DFT results

| compound | space group | method | remark | Pugh's ductility index (B/G) | longitudinal sound velocity [km/s] | transverse sound velocity [km/s] | mean sound speed [km/s] | characteristic Debye temperature Θ [K] | theoretical minimum κL [W m-1 K-1] |
|---|---|---|---|---|---|---|---|---|---|
| hexagonal LaPtSb | P63mc | r²SCAN+rVV10 | metallic, and in good metals electrons carry most of the heat | 2.62 | 3.82 | 1.92 | 2.15 | 219 | 0.50 |
| orthorhombic SrCuS2 | Cmcm | r2SCAN | metallic, and in good metals electrons carry most of the heat | 2.19 | 4.66 | 2.48 | 2.77 | 290 | 0.66 |